First-principles data

| formula | space group | system | theory | remark | calculated electronic band gap [eV] | expt. |
|---|---|---|---|---|---|---|
| Lu2NS | R3m | on the lattice of Sc2NS | AM05 | - | 0.00 | - |
| MgSnBr6 | R-3 | +3% biaxial strain in the (0001) plane | HISS+SOC | - | 2.68 | - |
| B₅Bi₂As₂Sb | No. 160 | (0001) biaxial strain, ε = -1% | DFT-PBEsol | - | 0.23 | - |
| KSbO3 | Fd-3m | - | DFT-HSE06 | - | 3.15 | - |
| Nd₂TeO₆ | No. 19 | - | DFT-HSE06 | 4f levels left out | 5.05 | - |
| spinel CdCr₂Se₄ | No. 227 | - | DFT-PBEsol | - | 0.16 | band gap 1.3 eV (spinel, 298 K, approximate) |
| tetragonal PbTiO₃ | No. 99 | - | DD-r²SCANH with spin-orbit coupling | - | 3.39 | - |
| Ag3Bi3TiSe8 | R-3m | - | r²SCAN+rVV10 | - | 0.42 | - |
| TaNi₂Si₂ | No. 139 | - | HSE12s | - | 0.00 | - |
| Lu2O2Se | P63/mmc | - | DFT-HSE06 | - | 2.95 | - |
| In0.117Ga0.883N | P63mc | random alloy | DFT-HSE06 | - | 2.76 | - |
| TaTi₂N₃ | No. 157 | - | DFT-HSE06 | - | 0.00 | - |